compound  symmetry  theory  result
ScPdCu4  F-43m, #216  PET-OMat-S (machine-learned potential)  unit cell volume 330.8 Å³; number of formula units Z 4
AgRuSbO6  C2/c, #15  r2SCAN  unit-cell volume (36 atoms) 448.6 Å³
Pd3Zn  Pm-3m, #221  r2SCAN  volume of the unit cell (Z = 1) 58.05 Å³
Mg2Co3Sn  R-3m, #166  r2SCAN  unit cell volume (hexagonal axes, Z = 3) 279.4 Å³